Calculations on a (1 1 0)-oriented surface of Ag1 Cu1 In1 Mg1 in F-43m (6.9 Å slab) with r²SCAN yield a mean distance to the nearest neighbour of 2.774 Å, a distance between the film's outermost nuclei of 4.972 Å and a shortest distance between two atoms of 2.700 Å.